Calculations on β-PbO2 with PET-OMat-S (machine-learned potential) yield a cell volume V (Z = 2) of 89.09 Å³ and a volume per atom of 14.85 Å³.
With LDA, we obtain for L12 MnPt3 (Pm-3m) a volume of the unit cell (Z = 1) of 56.72 Å³.